{"formula": "monoclinic HfZrTa2Si2", "sg": "No. 8", "xc": "HSE03", "unit cell volume [Å³]": 208.1, "number of formula units Z": 2}
{"formula": "hexagonal TiS (titanium monosulphide)", "sg": "No. 187", "xc": "GFN1-xTB (tight binding)", "unit cell volume (Z = 1) [Å³]": 31.32, "volume per atom [Å³]": 15.66}
{"formula": "monoclinic Cu3NiO5", "sg": "No. 12", "xc": "r²SCAN+U", "unit cell volume [Å³]": 380.9, "number of atoms in the cell": 36, "volume per atom [Å³]": 10.58}
{"formula": "monoclinic TaNbC", "sg": "No. 8", "xc": "PET-OMat-S (machine-learned potential)", "unit cell volume [Å³]": 84.79, "number of formula units Z": 2}
{"formula": "TaVSe5", "sg": "I4mm", "xc": "MACE-MPA-0 (machine-learned potential)", "unit cell volume (Z = 2) [Å³]": 523.7}
{"formula": "cubic Sc4Ir7Si6", "sg": "No. 229", "xc": "DFT-PBEsol", "unit cell volume (34 atoms) [Å³]": 508.6}
{"formula": "Ag2HgSiS2Se2", "sg": "Fmm2", "xc": "DFT-HSE06", "unit cell volume [Å³]": 778.0, "number of formula units Z": 4}
{"formula": "rhombohedral Hg2AsBr", "sg": "No. 166", "xc": "MACE-MPA-0 (machine-learned potential)", "unit cell volume (hexagonal axes) [Å³]": 322.2, "number of atoms in the cell": 12}
{"formula": "γ-SeO2", "sg": "Pmc21", "xc": "rev-vdW-DF2", "unit cell volume (Z = 8) [Å³]": 341.5, "volume per atom [Å³]": 14.23}
{"formula": "tetragonal Hf2GeTiO8", "sg": "No. 115", "xc": "PET-OMat-S (machine-learned potential)", "unit cell volume [Å³]": 129.9, "number of atoms in the cell": 12}
{"formula": "triclinic Bi3ThGe5BO18", "sg": "No. 1", "xc": "r²SCANh", "unit cell volume [Å³]": 394.8, "number of formula units Z": 1}
{"formula": "orthorhombic Y3Ge5", "sg": "No. 43", "xc": "DFT-r2SCAN", "unit cell volume [Å³]": 1377, "number of atoms in the cell": 64, "volume per atom [Å³]": 21.51}